r2SCAN gives IO5Pa (space group P2_12_12_1, no. 19) a high-frequency dielectric constant ε∞ of 5.36, a min. optical phonon freq. (Γ point) of 50 cm^-1, a highest Γ-point phonon frequency including LO–TO splitting of 815 cm^-1, an average polar-mode frequency ⟨ω⟩ of 113 cm^-1 and a phonon contribution to the static relative permittivity of 39.7.
r2SCAN predicts that Zr2Zn (space group I4/mmm) has an E_f of -0.20 eV per atom.